Computed values

monoclinic ZnMoO$_4$ / HSE06 / total magnetization per formula unit 0.00 μ_B
B$_{22}$P$_3$Se$_4$ (space group P$\bar{3}$m1) / r2SCAN / magnetic moment 0.00 μB per formula unit